Calculated properties

Calculations on the lead magnesium chromium oxide Pb2MgCrO6 in I4/m, No. 87 with DFT (PBEsol) yield a mass per unit volume of 8.435 g/cc, a mean nearest-neighbour (NN) spacing of 1.995 angstrom, a lattice parameter a of 5.409 angstrom, a unit-cell edge length c of 7.897 angstrom and an average nearest-neighbor distance at the 12-coordinate Pb site of 2.744 angstrom.
With r2SCAN+rVV10, we obtain for the thallium molybdenum telluride TlMo3Te3 in P6_3/m, No. 176 a mass per unit volume of 8.04 g/cc, an E_compound − E_competing phases of -84 meV per atom and an E_coh per atom of 4.32 eV atom⁻¹.
With DFT (PBEsol), we obtain for Nb3SiC3 in P63/mmc a mass per unit volume of 6.96 g/cc, an E_compound − E_competing phases of 125 meV per atom and a Fermi-level density of states of 0.39 per eV per atom.
Calculations on Ba6InBiSb in P-6 with DFT (r2SCAN) yield a mass per unit volume of 5.255 g/cc, a mean nearest-neighbour (NN) spacing of 3.617 angstrom, a lattice parameter a of 9.233 angstrom, a unit-cell edge length c of 5.434 angstrom and an average nearest-neighbor distance at the 9-coordinate In site of 3.702 angstrom.
With DFT (r2SCAN), we obtain for Hf3TaC4 in R-3m a mass per unit volume of 13.11 g/cc, an E_compound − E_competing phases of 10 meV per atom, an E_coh per atom of 8.20 eV atom⁻¹ and a Fermi-level density of states of 0.20 per eV per atom.
Calculations on SiAlOxNy glass (Si:Al = 52:48, O:N = 78:22) with a learned potential yield a ρ_mass of 2.709 g/cc, a number of atoms per unit volume of 80.749 atoms/nm³ and a ⟨CN_cation⟩ of 4.139.
Calculations on ordered FrSr0.5Ca0.5Bi in Pmc2_1, No. 26 with r2SCAN+rVV10 yield a mass per unit volume of 6.23 g/cc.
With DFT (r2SCAN), we obtain for Ga2GeMgO6 in Imma, No. 74 a mass per unit volume of 5.37 g/cc, an E_compound − E_competing phases of 63 meV per atom and an E_coh per atom of 4.99 eV atom⁻¹.
Calculations on Zn0.78In0.14Sn0.08O1.15 glass with r2SCAN+rVV10 (remark: a learned potential made the glass) yield a mass density ρm of 5.896 g/cc, a Young's modulus of elasticity of 99.393 GPa, a ⟨CN_cation⟩ of 4.435, an average bond distance of 2.018 angstrom and a formation energy E_f of -1.597 eV atom⁻¹.
Calculations on the cesium tin germanide Cs4SnGe8 in Cm, No. 8 with DFT (r2SCAN) yield a mass per unit volume of 4.12 g/cc and an E_coh per atom of 3.06 eV atom⁻¹.
With r2SCAN+rVV10, we obtain for the calcium zirconium selenide CaZrSe3 in P6_3/mmc, No. 194 a mass per unit volume of 4.60 g/cc.
Calculations on AgBiSSe in P6_3mc, No. 186 with r2SCAN+rVV10 yield a mass per unit volume of 6.89 g/cc.